First-principles data

Ga₂AlPAs₂ (space group Imm2) by r2SCAN → E_f -0.5 eV/atom
Mg₅AuIn (space group P4/mmm) by r2SCAN → absorptive part of the interband relative permittivity at 0.5 eV 47, absorptive part of the interband relative permittivity at 0.75 eV 47, absorptive part of the interband relative permittivity at 1 eV 25, absorptive part of the interband relative permittivity at 1.25 eV 30, absorptive part of the interband relative permittivity at 1.5 eV 33, absorptive part of the interband relative permittivity at 2 eV 25
SrAg₂GeTe₄ (space group I222) by r²SCAN+rVV10 → electric field gradient V_zz at Ag -10.7 ×10²¹ V/m², asymmetry parameter of the electric field gradient at Ag 0.53, electric field gradient V_zz at Sr -1.56 ×10²¹ V/m², asymmetry parameter of the electric field gradient at Sr 0.21, absolute value of eQV_zz/h at the strontium nucleus 11.5 MHz, highest Sr NQR frequency 1.91 MHz
delta-Al(OH)₃, hole transport by HSE06 + SOC (remark: The holes are so heavy that they may hop rather than move in bands, which the calculation assumes) → Seebeck coefficient at 600 K and a carrier concentration of 1e+18 cm⁻³ 875 uV/K, Seebeck coefficient at 600 K and a carrier concentration of 1e+19 cm⁻³ 676 uV/K, Seebeck coefficient at 600 K and a carrier concentration of 1e+20 cm⁻³ 478 uV/K, Seebeck coefficient at 600 K and a carrier concentration of 1e+21 cm⁻³ 281 uV/K